First-principles data

According to LDA, Co at a substitutional site in rhombohedral bismuth (sublattice concentration 1/32) (remark: doubtful) has a density of states within about 0.4 eV of the Fermi energy of 0.393 states/eV per atom.
According to r2SCAN, BaSr2Si3O9 in P-1 (at 300 K) has a lattice thermal conductivity of 1.5 W/(m K), a κ_lat without phonon-isotope scattering of 1.5 W/(m K), a lattice contribution to the thermal conductivity with 100 nm grains of 1.2 W/(m K), a thermal diffusivity due to phonons of 0.74 mm²/s, a CV/V of 2.00 MJ/(m³ K) and a heat-capacity-weighted anharmonic linewidth (% of frequency) of 2.5.
According to r2SCAN, AlC2GeHf4 in P-6m2 has an unscreened intraband plasma energy of 4.26 eV, a lowest principal unscreened plasma frequency of 3.15 eV, a lowest-energy plasmon of 19.51 eV, a Q_LSP (−ε′/ε″) at 633 nm of 0.18, a fraction of incident sunlight absorbed by an opaque specimen of 46 % and a visible transmittance T_vis at a film thickness of 10 nm of 32 %.
At the r2SCAN level, N9Nb2Ti7 in Fm-3m shows a mass per unit volume of 6.10 g/cc, an energy above the convex hull of competing phases of 52 meV atom⁻¹, an E_coh per atom of 6.69 eV per atom and a D(EF) of 0.45 per eV per atom.
At the HSE06 level, the (100) surface of K3BS3 in P21/c (ending in K over S, from the bulk band edges) shows a VBM depth below vacuum of 4.3 eV.
According to WC, In2MgO6Si in R-3 has an enthalpy of formation of -2.3 eV per atom.
According to r2SCAN, NiPt5 in P4/mmm has a color coordinate L* of 88, a CIELAB red-green coordinate a* of 0.00, a b* value of 4 and a CIELAB chroma C* of 4.
At the r2SCAN+rVV10 shifted to the HSE06 gap level, C3H6N8 in P-1 shows a direct absorption onset at α = 1 μm⁻¹ of 5.31 eV, a computed onset–gap separation (E_onset − E_gap) of 0.04 eV, a direct absorption onset at α = 10 μm⁻¹ of 5.36 eV, a direct absorption coefficient at 589 nm of 0.00 per μm and a theoretical maximum power conversion efficiency of a 0.5 μm thick solar cell from direct absorption of 0.0 %.
At the r2SCAN level, BCo4Pa in P6/mmm shows an enthalpy of formation of -0.3 eV per atom.
According to r2SCAN+U, CoGdKO3 in Cmcm has an average atomic basin volume of potassium from Bader analysis of 20.9 Å^3, an average atomic basin volume of gadolinium from Bader analysis of 15.1 Å^3, an average atomic basin volume of cobalt from Bader analysis of 11.1 Å^3 and an average atomic basin volume of oxygen from Bader analysis of 17.6 Å^3.
According to r2SCAN, N3Sr3V in Cmcm has a cell volume per atom of 19 Å^3/atom.
According to BEEF-vdW, FeRh2Sn in I4/mmm has an enthalpy of formation of -0.3 eV per atom.
At the SevenNet-0 (machine-learned potential) level, Ba4BiOSb in I4mm shows a lowest q = 0 optical phonon frequency ν_opt (minus sign if imaginary) of 35.46 cm⁻¹.
According to r2SCAN+rVV10, barium disulfide (BaS2) in I4/mcm has a shear elastic modulus of 22.0 GPa, an elastic modulus (E) of 57.3 GPa, a Poisson coefficient of 0.30, a mass per unit volume of 4.09 g/cc, a bulk modulus −V(∂P/∂V) of 48.7 GPa and an elastic anisotropy index Aᵁ of 0.99. As measured, BaS2 (YbS2 type, C2/c) has a density of 3.84 g/cm³ (single crystal, X-ray density, X-ray diffraction).
According to OFR2, NbS2SeSnTe in Cm has a computed energy band gap of 0.0 eV.
At the r2SCAN+rVV10 level, K2CrNp2S6 in C2/m shows a valence-band effective DOS at room temperature of 2.9e+20 cm^-3, an energy offset ΔE to the next same-spin valence band of 0.09 eV and an energy separation between the spin-up and spin-down valence-band maxima of 1.69 eV.